First-principles data

* ZrFe4Al8 [I4/mmm, No. 139]: r2SCAN meta-GGA mean on site force constant (Zr) 128 N/m, mean on site force constant (Fe) 187 N/m, mean on site force constant (Al) 142 N/m